DFT results

Q: What does r²SCANh give for tetragonal AlLiGeO4 in P4_122?
A: The cell volume V (28 atoms) is 258.2 Å³.

Q: What does r2SCAN give for orthorhombic Ga5Ta10GeC2 in Pmma?
A: The cell volume V (Z = 2) is 542.9 Å³.